When Ti₆Ga₂S (No. 225) is calculated with HSE06 hybrid DFT, the lowest optical phonon at the zone centre (negative if imaginary) is 133.7 cm⁻¹.

When Y8As4PS3 (R-3m) is calculated with r2SCAN meta-GGA, the formation energy is -2.04 eV/atom.

We ran r2SCAN meta-GGA on Na₃Sr(BO₃)₂ (No. 164) and found that its nearest neighbours (B–O) is 1.36 Å, its nearest neighbours (Na–O) is 2.33 Å, its nearest neighbours (Sr–O) is 2.47 Å and its nearest neighbours (Na–B) is 2.73 Å.

When La₂Pd₉Sn₄ (No. 164) is calculated with r2SCAN meta-GGA, the states at Fermi level with spin-orbit coupling is 0.51 per eV per atom.

We ran r²SCAN+rVV10 on the (10-11) surface of YTc2 (P63/mmc) and found that its surface energy is 2.25 J/m2.

We ran r2SCAN meta-GGA on V₅Ge (No. 65) and found that its states at the Fermi level per eV per atom of its element (V 3d) is 0.91, its states at the Fermi level per eV per atom of its element (Ge 4s) is 0.026 and its states at the Fermi level per eV per atom of its element (Ge 4p) is 0.12.

We ran Boltzmann equation in r²SCAN+rVV10 on AlSiSe (No. 166) (temperature: 300) and found that its mean lattice thermal conductivity in r2SCAN with dispersion forces at 300 K is 24.7 W/(m K), its lattice thermal conductivity in its worst direction at 300 K by the Boltzmann equation in r2SCAN is 1.95 W/(m K), its ratio of the best direction's lattice thermal conductivity to the worst's at 300 K by the Boltzmann equation in r2SCAN is 18.46, its mean width of the phonons, as a share of their frequency, at 300 K by the Boltzmann equation in r2SCAN is 0.50 % and its share of the lattice thermal conductivity that is tunnelling between modes at 300 K by the Boltzmann equation in r2SCAN is 0.00 %.

We ran r²SCAN+U on Y₂NiGeO₆ (No. 14) and found that its Curie Weiss temperature is -12 K.

When ScCrF₅ (No. 14) is calculated with HSE06 hybrid DFT, the sizes of the largest moments within atomic spheres (Cr) is 3.08 μB.

We ran r²SCAN with HSE06 band edges on a Zr substitutional on Y (Zr_Y) in tetragonal yttrium oxyfluoride (at the allowed chemical potentials that minimize its formation energy) and found that its formation energy with Fermi level in mid gap is -0.35 eV.

When Bi₂MgS₄ (No. 166) is calculated with r²SCAN + SOC, the valence spin splitting is 0.00 meV, the valence spin splitting coefficient α is 0.00 eV Å, the conduction spin splitting is 0.00 meV and the conduction spin splitting coefficient α is 0.00 eV Å.

We ran r²SCAN+rVV10 on Fr₂BeSe₂ (No. 12) and found that its formation energy is -1.15 eV/atom.

When Sc5Se4S (Immm) is calculated with r2SCAN meta-GGA, the absorption of a small sphere in water (400 to 700 nm) is 41 μm²/μm³ and the absorption of a small sphere in water (700 to 1350 nm) is 8.9 μm²/μm³.

When tetragonal AlInP₂(112) [zincblende (110)] on top of tetragonal CuInSe₂(110), lattice match 2 is calculated with HSE06 hybrid DFT (remark: not checked against measurements), the valence offset (film less substrate) is -0.44 eV and the conduction offset (film less substrate) is 1.01 eV.

When Fe5O8 (P-1) is calculated with r²SCAN+U, the largest atomic moment is 3.88 μB, the magnetisation is 0.35 T and the lead of parallel spins over the best other order is -176 meV per magnetic atom.

When hole transport in BaZn(BO₃)F (No. 174) is calculated with r²SCAN + SOC, the Seebeck coefficient at 600 K (doping 1e+18 per cm³) is 813 μV/K, the Seebeck coefficient at 600 K (doping 1e+19 per cm³) is 615 μV/K, the Seebeck coefficient at 600 K (doping 1e+20 per cm³) is 418 μV/K and the Seebeck coefficient at 600 K (doping 1e+21 per cm³) is 231 μV/K.

When the crystalline MoScN₂/a-ZrO₂ interface, with 4.5 interfacial O atoms per nm² is calculated with r²SCAN with HSE06 band edges (remark: a learned potential made the glass; doubtful), the hole barrier is 2.966 eV.

We ran HSE06 + SOC on hole transport in ZnTiN₂ (zinc titanium nitride) (No. 33) and found that its Seebeck coefficient at 600 K (doping 1e+18 per cm³) is 768 μV/K, its Seebeck coefficient at 600 K (doping 1e+19 per cm³) is 570 μV/K, its Seebeck coefficient at 600 K (doping 1e+20 per cm³) is 372 μV/K and its Seebeck coefficient at 600 K (doping 1e+21 per cm³) is 181 μV/K.

When Ca₂Ta₂VO₈ (No. 15) is calculated with r²SCAN+U, the energy above hull is 95 meV/atom, the density is 6.44 g/cm³ and the formation energy with spin-orbit coupling is -3.129 eV/atom.

When SrZrO₃ (strontium zirconate) (No. 62) (biaxial ε∥ = +2%, (001) plane) is calculated with HSE06 hybrid DFT, the calculated band gap is 5.14 eV.

When Zr₃Zn₃C (No. 227) is calculated with r2SCAN meta-GGA, the vibrational free energy (50 K) is 38 meV/atom, the vibrational free energy (100 K) is 36 meV/atom, the vibrational free energy (200 K) is 19 meV/atom, the vibrational free energy (298 K) is -7 meV/atom, the vibrational free energy (600 K) is -129 meV/atom and the vibrational free energy (1000 K) is -349 meV/atom.

We ran r²SCAN+rVV10 on cubic RuAl(100)/orthorhombic IrSi(101) and found that its work of separation is 5.21 J/m², its shortest distance across is 2.23 Å and its contact potential is -0.73 eV.

When CaCoP₂O₇ (No. 2) is calculated with r²SCAN+U, the rms displacement at 298 K (Ca, a) is 0.121 Å, the rms displacement at 298 K (Ca, b) is 0.107 Å, the rms displacement at 298 K (Ca, c) is 0.085 Å, the rms displacement at 298 K (Co, a) is 0.079 Å, the rms displacement at 298 K (Co, b) is 0.077 Å and the rms displacement at 298 K (Co, c) is 0.086 Å.

When BaMgB₂O₅ (No. 14) (for T = 300 K) is calculated with r2SCAN meta-GGA, the frequency below which heat is carried (50%) is 45 cm-1 and the frequency below which heat is carried (90%) is 214 cm-1.